Computed values

GaAl₂Bi₂ [I4̄] (start: r²SCAN) was studied in G0W0 from r2SCAN, where its hot-electron lifetime at 2 eV (G0W0) equals 16.1 fs, its G₀W₀ IMFP for 2 eV electrons equals 7.0 nm, its quasihole lifetime at 2 eV from one-shot GW equals 2.8 fs, its inelastic scattering length of holes at 2 eV in the G0W0 approximation equals 1.1 nm and its G₀W₀ IMFP for 5 eV electrons equals 1.5 nm.
amorphous MgO-SiO₂ (molar ratio 51:49) was studied in DFT (r2SCAN) (remark: a learned potential made the glass), where its per-atom formation energy equals -2.925 eV atom⁻¹.
Fr2NaYF6 [Fm-3m] was studied in DFT (r2SCAN), where its occupation n_4d per Y atom equals 1.0, its centroid of the occupied Y 4d PDOS (E_VBM = 0) equals -1.54 eV, its occupation n_2p per F atom equals 5.7 and its centroid of the occupied F 2p PDOS (E_VBM = 0) equals -0.65 eV.
Within hybrid DFT (HSE06), ZnHfO₃ [R3c] is found to have an E_f of -2.7 eV atom⁻¹.
Within DFT (r2SCAN), Sr3P3N7 [P2/c] is found to have a root-mean-square displacement of Sr along one axis at 298 K of 0.083 angstrom, a root-mean-square displacement of P along one axis at 298 K of 0.060 angstrom and a root-mean-square displacement of N along one axis at 298 K of 0.079 angstrom.
Hg₃AsS₄Cl [P6₃mc] was studied in DFT (r2SCAN), where its modulus of rigidity (G) equals 14.2 GPa, its Young's modulus E equals 36.5 GPa, its Poisson coefficient equals 0.28, its crystallographic density D_x equals 6.17 g/cm^3, its bulk modulus under hydrostatic loading equals 22.0 GPa and its A^U equals 1.7.
Within DFT (r2SCAN), a (0001)-oriented surface of Fe₃SnGe [R3̄m] (top layer Fe₃Ge, then Fe₃Ge) is found to have a work function φ of 4.6 eV.
Within r2SCAN+rVV10, Cs₂Gd₂TeS₃ [P3m1] is found to have a size of the spin moment per gadolinium atom with spin-orbit interaction included of 6.95 Bohr magnetons.
Within DFT (r2SCAN), YBS₃O₁₂ [C2/c] is found to have a m_e* of 9.90 mₑ.
Au₅As [Amm2] was studied in DFT (r2SCAN), where its spectral extent of optical hyperbolicity equals 0.00 eV and its ⟨ε_2^inter⟩ (800–2500 nm) equals 55.
Within HSE06 with spin–orbit coupling, n-type carriers in zinc tantalate [Imm2] is found to have a Seebeck coefficient S at T = 300 K and doping concentration 1e+18 cm⁻³ of -578 μV/K, a Seebeck coefficient S at T = 300 K and doping concentration 1e+19 cm⁻³ of -385 μV/K, a Seebeck coefficient S at T = 300 K and doping concentration 1e+20 cm⁻³ of -222 μV/K and a Seebeck coefficient S at T = 300 K and doping concentration 1e+21 cm⁻³ of -69 μV/K.
Within r2SCAN+rVV10, amorphous HfO₂-La₂O₃-BaO (molar ratio 84.6:9.9:5.5) (remark: a learned potential made the glass) is found to have a ⟨Z*⟩ of Ba of 2.85 e, a ⟨Z*⟩ of Hf of 4.84 e, a ⟨Z*⟩ of La of 4.24 e and a ⟨Z*⟩ of O of -2.50 e.